Simulation summary

## K2 O6 S3 (Pnma), P on the S site (PS)
r2SCAN, against HSE06's band edges results
ionization energy of the deepest defect level, measured from the nearer band edge: 1.98 eV
acceptor level position above Ev: 1.98 eV
classical capture barrier height in the configuration coordinate diagram: 0.61 eV
photon energy at the acceptor emission maximum: 1.78 eV

## As2 Ge2 Se5 (P-3m1), N interstitial defect (N_i)
r2SCAN+rVV10, against HSE06's band edges results
ionization energy of the deepest defect level, measured from the nearer band edge: 0.21 eV